Calculated properties

Task: estimate the r2SCAN+rVV10 result for C$_7$H$_{14}$INaO$_6$ in C222$_1$, no. 20.
Answer: single-crystal elastic constant C11 26.6 GPa, single-crystal elastic constant C12 13.0 GPa, single-crystal elastic constant C13 10.0 GPa, single-crystal elastic constant C22 24.7 GPa, single-crystal elastic constant C23 12.7 GPa and single-crystal elastic constant C33 11.6 GPa